Q: What does r2SCAN give for La2AgO4 (space group Cmce)?
A: The unit cell volume (28 atoms) is 434.3 Å³ and the volume per atom is 15.51 Å³.